Calculations on MoSi2N4 (space group P63/mmc, No. 194) with r2SCAN+rVV10 yield a density of 4.85 g cm⁻³ and an E_coh per atom of 6.14 eV per atom. With r2SCAN+rVV10, we obtain for KCrO2 (space group R-3m) a density of 4.33 g cm⁻³ and an E_coh per atom of 4.80 eV per atom. Calculations on Hf2TiN4 (space group Fd-3m) with DFT-r2SCAN yield a density of 8.76 g cm⁻³, an energy above the lowest-energy combination of other phases of 103 meV/atom and an E_coh per atom of 6.93 eV per atom. Calculations on SrYAgS3 (space group C2/m, No. 12) with DFT-r2SCAN yield a density of 4.52 g cm⁻³, an energy above the lowest-energy combination of other phases of 4 meV/atom and an E_coh per atom of 4.82 eV per atom. Calculations on Th3NiRu2 (space group Cmcm, No. 63) with DFT-r2SCAN yield a density of 11.92 g cm⁻³, an energy above the lowest-energy combination of other phases of -6 meV/atom, an E_coh per atom of 6.37 eV per atom and a density of states at the Fermi energy of 0.57 per eV per atom. Calculations on BaHg2 (space group Imma, No. 74) with r2SCAN+rVV10 yield a density of 9.84 g cm⁻³, an energy above the lowest-energy combination of other phases of -63 meV/atom, an E_coh per atom of 1.84 eV per atom and a density of states at the Fermi energy of 0.52 per eV per atom. With DFT-PBEsol, we obtain for RaSr3 (space group P63/mmc, No. 194) a density of 3.67 g cm⁻³ and a density of states at the Fermi energy of 1.29 per eV per atom. With rev-vdW-DF2, we obtain for ThNI (space group P4/nmm, No. 129) a density of 7.96 g cm⁻³ and an energy above the lowest-energy combination of other phases of -338 meV/atom. Calculations on Ni3Zn2Si (space group P-3m1, No. 164) with DFT-r2SCAN yield a density of 8.21 g cm⁻³, an E_coh per atom of 3.94 eV per atom and a density of states at the Fermi energy of 0.47 per eV per atom. Calculations on Te2SO7 (space group Pmn21, No. 31) with r2SCAN+D4 yield a density of 4.61 g cm⁻³ and an energy above the lowest-energy combination of other phases of -47 meV/atom. In the lab, Te2SO7 (Pmn21) shows a density of 4.61 g/cm³ (calculated from X-ray cell). Calculations on Cs3AgO (space group R-3) with DFT-r2SCAN yield a density of 4.11 g cm⁻³, an energy above the lowest-energy combination of other phases of 79 meV/atom and an E_coh per atom of 2.18 eV per atom. Calculations on LaTaO4 (space group Cmc21, No. 36) with r2SCAN+rVV10 yield a density of 7.86 g cm⁻³, an energy above the lowest-energy combination of other phases of -49 meV/atom and an E_coh per atom of 7.56 eV per atom. With r2SCAN+rVV10, we obtain for MoO2Cl2·H2O (space group Pmn21, No. 31) a density of 3.00 g cm⁻³, an energy above the lowest-energy combination of other phases of -4 meV/atom and an E_coh per atom of 4.18 eV per atom. Calculations on Zn4P2Se (space group P42/nmc, No. 137) with DFT-r2SCAN yield a density of 4.91 g cm⁻³, an energy above the lowest-energy combination of other phases of 18 meV/atom and an E_coh per atom of 2.59 eV per atom. With DFT-r2SCAN, we obtain for LiIrB (space group Pnma, No. 62) a density of 10.41 g cm⁻³, an energy above the lowest-energy combination of other phases of 157 meV/atom, an E_coh per atom of 5.38 eV per atom and a density of states at the Fermi energy of 0.26 per eV per atom. With DFT-r2SCAN, we obtain for ScMoC2 (space group P63/mmc, No. 194) a density of 6.18 g cm⁻³, an energy above the lowest-energy combination of other phases of 7 meV/atom, an E_coh per atom of 6.67 eV per atom and a density of states at the Fermi energy of 0.71 per eV per atom.